Computed values

With r²SCAN+rVV10, we obtain for the zirconium telluride Zr3Te2 (I4/mmm) a Zr 4d PDOS at E_F (states/eV/Zr atom) of 0.54, a Te 5s PDOS at E_F (states/eV/Te atom) of 0.013 and a Te 5p PDOS at E_F (states/eV/Te atom) of 0.056. With PBEsol, we obtain for HfZr2SiC4 (P3m1) ((11-20) in-plane biaxial strain of +0.75%) (remark: doubtful) a mean electronic dielectric constant ε_∞ of 15.43 and a static refractive index n(0) averaged over directions of 3.928. With r²SCAN, we obtain for Co2FeSi (Fm-3m) (at 300 K) a median free path ℓ of the phonons that carry heat of 29 nm, a thermal-conductivity-weighted median phonon group velocity of 3.2 km s⁻¹ and a median τ of heat-carrying phonons of 10 ps. Calculations on VSiO(PO4)2 (P4/ncc) with r²SCAN+U (remark: the magnetic order is undecided) yield a highest magnetic moment on any atom of 0.73 μ_B, a μ_0M_s of 0.00 T and an energetic preference for ferromagnetism over the lowest-lying alternative ordering of 0.0 meV per magnetic atom.